compound	space group	method	yttrium 4d density of states at the Fermi energy per eV per yttrium atom	nickel 3d density of states at the Fermi energy per eV per nickel atom	copper 3d density of states at the Fermi energy per eV per copper atom	tin 5s density of states at the Fermi energy per eV per tin atom	tin 5p density of states at the Fermi energy per eV per tin atom
YNiCuSn2	I-4m2	r²SCAN	0.61	0.50	0.092	0.038	0.25